Simulation summary

compound & symmetry & theory & result \\
\hline
WNi2 & Immm & PBEsol & unit cell volume (6 atoms) 72.06 Å³ \\
CaY6Au & #187 & r2SCAN & unit cell volume (8 atoms) 242.5 Å³; volume per atom 30.31 Å³ \\
MgLi2GeS4 & #121 & HSE06 & unit cell volume (Z = 2) 329.0 Å³; volume per atom 20.57 Å³ \\
ZrTiCuAu3 & #44 & PBEsol & unit cell volume 398.8 Å³; number of formula units Z 4 \\